First-principles data

Calculations on lanthanum on the yttrium site (10-fold site) in Y$_{2}$NiGe$_{6}$ (Pm) (substituted fraction x = 1/8) with r2SCAN+SOC (remark: doubtful: it includes the strain energy of another functional's geometry) yield a substitution energy of 0.06 eV.
With r2SCAN+U, we obtain for BaNp(PO$_{4}$)$_{2}$ (C2/c) an energy above hull of 0.0 meV/atom and a density of 5.93 g/cm³.
With HSE06, we obtain for antimony on the aluminum site in Al$_{8}$SbAs$_{7}$ (F$\bar{4}$3m) (Wyck. 16e, frac. coords [0.62, 0.62, 0.62]) (remark: further charges may be stable) an emission width at 300 K (electron capture at charge +2) of 0.27 eV.
With r2SCAN, we obtain for Ti$_{6}$Ga$_{2}$As (P$\bar{6}$2m) a nearest neighbours (Ti–As) of 2.53 Å and a nearest neighbours (Ti–Ga) of 2.61 Å.